Calculated properties

compound, symmetry, method, result
GdFeO3, Pnma, revPBE, volume of the conventional unit cell 239.0 Å³; number of atoms in the cell 20; volume per atom 11.95 Å³
trigonal TiW3C2N2, P3m1, PET-OMAD-S (machine-learned potential), volume of the conventional unit cell (8 atoms) 80.93 Å³; volume per atom 10.12 Å³
YTlSTe, R3m, DFT (LDA), volume of the conventional unit cell (hexagonal axes) 338.8 Å³; number of formula units Z 3
Hf4Zr2CoBi2, Amm2, DFT-r2SCAN, volume of the conventional unit cell (18 atoms) 387.0 Å³